{"formula": "Ti₆VMoC₆N₂", "sg": "Pm", "xc": "DFT (PBEsol)", "formation energy from the elements [eV atom⁻¹]": -1.0}